First-principles data

With DFT-PBEsol, we obtain for Sc4S4TeSe [C2/m] a volume of the unit cell of 461.4 Å³ and a number of atoms in the cell of 20.
Calculations on Li₅CuI₆ [No. 157] with r2SCAN+D4 yield a cell volume of 379.2 Å³, a number of formula units Z of 1 and a volume per atom of 31.60 Å³.
With rev-vdW-DF2, we obtain for GeSeS [No. 115] a cell volume of 143.5 Å³ and a number of atoms in the cell of 6.
With r2SCAN+rVV10, we obtain for WB₂S₄ [No. 160] a volume of the unit cell (hexagonal axes, Z = 3) of 327.2 Å³.
With DFT-PBEsol, we obtain for Pb2ZrNbO6 [R3m] a cell volume (hexagonal axes, Z = 3) of 414.9 Å³.
With DFT-r2SCAN, we obtain for Y₂CoRuGa [No. 44] a cell volume (Z = 2) of 194.6 Å³ and a volume per atom of 19.46 Å³.
With DFT-PBE, we obtain for AuZn3 [Pm-3m] a volume of the conventional unit cell of 62.13 Å³ and a number of formula units Z of 1.
Calculations on Ga₂PSb [No. 156] with DFT-PBEsol yield a unit-cell volume of 96.58 Å³ and a number of atoms in the cell of 4.